DFT results

At the r2SCAN+U level, orthorhombic WCrYO<sub>6</sub> (Pna2<sub>1</sub>) (evaluated at temperature T = 300 K) shows a frequency below which phonons contribute 50% of κ<sub>L</sub> in 100 nm grains of 81 cm⁻¹ and a frequency below which phonons contribute 90% of κ<sub>L</sub> in 100 nm grains of 192 cm⁻¹.